Calculated properties

compound, space group, system, method, remark, result
PtS₄Se₂Te₂Zr₃, No. 1, -, rVV10, -, lowest optical phonon at the zone centre (negative if imaginary) 40.00 cm⁻¹
LuS₄Ta, No. 15, +0.5% [001] uniaxial strain, DFT (r2SCAN), -, lowest optical phonon at the zone centre (negative if imaginary) 70.00 cm⁻¹
BiInSb2S6, R3m, -, rVV10, -, lowest optical phonon at the zone centre (negative if imaginary) 20.33 cm⁻¹
AlCrNiTi, No. 216, -2.4% [001] uniaxial strain, hybrid DFT (HSE06), -, lowest optical phonon at the zone centre (negative if imaginary) 146.1 cm⁻¹
HgSe₂TeZn₂, No. 8, "[100], [010] shear strain component = +1.5%", DFT (r2SCAN), -, lowest optical phonon at the zone centre (negative if imaginary) 21.36 cm⁻¹
Br₂Cl₄Cs₂Ti, No. 12, -, vdW-DF2, -, lowest optical phonon at the zone centre (negative if imaginary) 36.86 cm⁻¹
CGe₃Si₂, No. 156, +1% (10-10) biaxial strain, DFT (r2SCAN), -, lowest optical phonon at the zone centre (negative if imaginary) 78.27 cm⁻¹
As₂Ga₃Sb, No. 8, -, DFT (r2SCAN), -, lowest optical phonon at the zone centre (negative if imaginary) 52.61 cm⁻¹
Sc2SbTe, R-3m, on the lattice of Sc2SbSe, DFT-PBEsol, -, lowest optical phonon at the zone centre (negative if imaginary) 144.9 cm⁻¹; resistivity from phonons at 300 K (in the basal plane) 18.28 μΩ cm; resistivity from phonons at 300 K (along c) 19.07 μΩ cm; electron-phonon coupling constant λ 0.292; electrons' mean free path at 300 K 8.154 nm
Al₄NP₃, No. 115, -, SG4, -, lowest optical phonon at the zone centre (negative if imaginary) 99.68 cm⁻¹
Li₅MnPt₆, No. 71, -, SevenNet-0 (machine-learned potential), not the ground state, lowest optical phonon at the zone centre (negative if imaginary) 57.75 cm⁻¹
Co₂F₂OSe₂Sr₂, No. 139, at a pressure of 12 GPa, PET-OMat-S (machine-learned potential), -, lowest optical phonon at the zone centre (negative if imaginary) 112.1 cm⁻¹
RhTi₂, No. 227, -, DFT (r2SCAN), -, lowest optical phonon at the zone centre (negative if imaginary) -163.9 cm⁻¹
HgZnSeS, Cc, -2.4% uniaxial strain along [010], hybrid DFT (HSE06), -, lowest optical phonon at the zone centre (negative if imaginary) 35.83 cm⁻¹
Co2RhNi3Mg6, Immm, -1% biaxial strain in the (001) plane, PET-MAD-S 1.6 (machine-learned potential), -, lowest optical phonon at the zone centre (negative if imaginary) 73.98 cm⁻¹
Cu₂Pd, No. 12, at a pressure of 2 GPa, DFT-PBEsol, -, lowest optical phonon at the zone centre (negative if imaginary) 113.0 cm⁻¹
Al₄NP₂Sb, No. 115, "biaxially strained by +1.6% in the (110) plane, cell otherwise fixed", hybrid DFT (HSE06), -, lowest optical phonon at the zone centre (negative if imaginary) 74.37 cm⁻¹
VPtGa2, P4/mmm, -, PET-OMat-S (machine-learned potential), -, lowest optical phonon at the zone centre (negative if imaginary) 51.20 cm⁻¹
Sn4SSeTe2, R-3m, at 3 GPa, PET-OMat-S (machine-learned potential), -, lowest optical phonon at the zone centre (negative if imaginary) 41.34 cm⁻¹
BNb₂, No. 166, -, DFT-PBEsol, -, lowest optical phonon at the zone centre (negative if imaginary) -113.4 cm⁻¹
In₂O₄Zn, No. 74, -, DFT (r2SCAN), -, lowest optical phonon at the zone centre (negative if imaginary) 95.32 cm⁻¹; mean lattice thermal conductivity at 300 K 11.75 W/(m K); mean lattice thermal conductivity at 300 K with a single isotope of each element 11.81 W/(m K)
CsMgRbSe₂, No. 119, -, DFT-PBEsol, -, lowest optical phonon at the zone centre (negative if imaginary) -69.87 cm⁻¹; onset of strong absorption (10 per μm) 2.361 eV; reflectance at 589 nm 22.08 %; refractive index at 589 nm 2.742; extinction coefficient at 589 nm 0.269; refractive index at 193 nm 1.337
Hg₆MgTe₇, No. 160, -0.8% [0001] uniaxial strain, DFT-PBEsol, -, lowest optical phonon at the zone centre (negative if imaginary) 12.75 cm⁻¹
ordered Mg₀.₂Zn₀.₈Se₀.₂Te₀.₈, No. 160, -, DFT (r2SCAN), -, lowest optical phonon at the zone centre (negative if imaginary) 27.95 cm⁻¹